| formula | space group | functional | remark | formation energy from the elements [eV/atom] | measured |
|---|---|---|---|---|---|
| Hf2ZrTiN4 | P3m1 | DFT-r2SCAN | - | -1.83 | - |
| BSc6Sn2 | Fm-3m, #225 | DFT-r2SCAN | - | -0.59 | - |
| Cl4OW | I4, #79 | DFT-PBEsol | - | -1.25 | formation enthalpy = -671.11 kJ/mol (single crystal, 298.15 K, solution calorimetry) |
| As2RaTh | R-3m, #166 | r2SCAN+rVV10 | - | -1.49 | - |
| AgO6PdTe | P-31c, #163 | DFT-r2SCAN | - | -0.64 | - |
| Li2HfV6N9 | P6322 | DFT-r2SCAN | - | -1.27 | - |
| NaAgTe2Se4 | I-42m | r2SCAN+rVV10 | - | -0.23 | - |
| Ag2HgSc3 | P4/mmm, #123 | DFT-r2SCAN | - | -0.37 | - |
| BaCuP2Zn | C2/m, #12 | DFT-r2SCAN | - | -0.66 | - |
| TiVCrSb3 | P-6c2 | DFT-r2SCAN | - | -0.31 | - |
| Cu2Ti | P4/nmm, #129 | vdW-DF-C09 | - | -0.07 | - |
| CsNiSe2Tl | Imm2, #44 | DFT-HSE06 | - | -0.69 | - |
| Mg2ZnCl6 | P-31m | r2SCAN+rVV10 | - | -1.95 | - |
| BiHf2 | I4/mmm, #139 | r2SCAN+rVV10 | - | -0.16 | - |
| CoPt3 | P-6m2, #187 | DFT-r2SCAN | - | -0.06 | - |
| IrTi4Zn | P4/mmm, #123 | DFT-r2SCAN | - | -0.49 | - |
| Sr3Pd2Sn7 | Cmmm | DFT-r2SCAN | - | -0.60 | - |
| AlCo3Ge2Mo2W | Pm, #6 | DFT-HSE06 | doubtful: it includes the strain energy of another functional's geometry | 0.18 | - |
| CuF48Sn7Ti8 | P4/m, #83 | DFT-r2SCAN | - | -3.13 | - |
| Ta5Mo | P4/mmm | MACE-MPA-0 (machine-learned potential) | - | -0.07 | - |
| CaSbSn | P4/nmm, #129 | r2SCAN+rVV10 | - | -0.68 | - |
| AgAlSSe | I212121, #24 | DFT-r2SCAN | - | -0.82 | - |
| Al2As3BiGa2 | Cmm2, #35 | DFT (LDA) | - | -0.23 | - |
| GeSY2 | I-42d, #122 | DFT-PBEsol | - | -0.97 | - |